Calculated properties

Formula & Symmetry & System & Theory & Result \\
\hline
P-31m Ta2N(0001) on P63/mmc V2AlC(0001) & - & - & r2SCAN+rVV10 & interfacial work of separation 5.80 J m-2; shortest interatomic distance across the interface 2.55 angstrom; work function of Ta$_2$N minus that of V$_2$AlC 0.11 eV \\
boron nitride & P6$_3$/mmc & holes & HSE06 + SOC & absolute Seebeck coefficient S(T = 300 K) at doping level N = 1e+18 cm⁻³ 537 μV/K; absolute Seebeck coefficient S(T = 300 K) at doping level N = 1e+19 cm⁻³ 341 μV/K; absolute Seebeck coefficient S(T = 300 K) at doping level N = 1e+20 cm⁻³ 158 μV/K; absolute Seebeck coefficient S(T = 300 K) at doping level N = 1e+21 cm⁻³ 45 μV/K \\
Ti$_2$Nb$_7$WSe$_{16}$ & P$\bar{6}$m2 & - & r2SCAN+rVV10 & bulk modulus K 77 GPa \\
YInMo$_2$O$_8$ & P$\bar{3}$m1 & - & r2SCAN+U & electric field gradient V$_{zz}$ at Mo 0.94 ×10²¹ V/m²; Mo-site field-gradient asymmetry parameter 0.00; magnitude of e²qQ/h at the Mo site 0.497 MHz; maximum molybdenum nuclear quadrupole resonance (NQR) frequency 0.149 MHz \\
Nb$_2$Ru$_3$Al & Cmmm & - & r2SCAN & ε″ (interband, 3 eV) 30; ε″ (interband, 5 eV) 14 \\
Ga3Al2Sb5 & C2 & Ge substituting for Al, 1 in 8 & LDA & calculated E$_{gap}$ (HOMO-LUMO) 0.000 eV \\
Zr2Ga3 & Cmcm & - & PET-MAD-S 1.6 (machine-learned potential) & E$_{form}$ -0.62 eV atom⁻¹ \\
Zn3P4S & Pna21 & - & r2SCANh & mean atomic volume 20.0 Å3/atom \\